We ran Boltzmann equation in r2SCAN on triclinic YWN₂ [P-1] (temperature: 300, grain: 20) and found that its mean fractional phonon linewidth at room temperature from r²SCAN Boltzmann transport calculations is 0.70 % and its relative coherence contribution to the lattice thermal conductivity at room temperature (BTE, r2SCAN) is 1.35 %.